β-trisilicon tetranitride; r²SCAN; conventional cell volume: 145.5 Å³; number of formula units Z: 2
Ge1 Ti2 (P4/nmm); r²SCAN+SOC; unit cell volume (Z = 2): 97.43 Å³; volume per atom: 16.24 Å³
Cl6 Li1 Rb2 Sc1 (Fm-3m); r²SCAN; unit cell volume: 1029 Å³; number of atoms in the cell: 40; volume per atom: 25.73 Å³
ZrGe2 (P6222); PET-OMAD-S (machine-learned potential); volume of the conventional unit cell (Z = 3): 159.0 Å³
Ba1 Cu1 F7 La1 (P-1); r²SCAN; cell volume V (40 atoms): 584.8 Å³
BaPdGe3 (I4mm); r²SCAN; unit cell volume: 218.0 Å³; number of formula units Z: 2; volume per atom: 21.80 Å³
Au1 C1 N1 O1 (Cmcm); r²SCAN+D3(BJ); volume of the unit cell: 244.0 Å³; number of formula units Z: 4; volume per atom: 15.25 Å³
Ru4CoIr7 (C2); r²SCAN; volume of the unit cell (Z = 2): 328.0 Å³